Calculated properties

uranium chromium silicide (U4CrSi3) (space group I4/mcm, no. 140) was studied in DFT (r2SCAN) (remark: the magnetic order is undecided), where its total magnetic moment per formula unit equals 0.00 μB.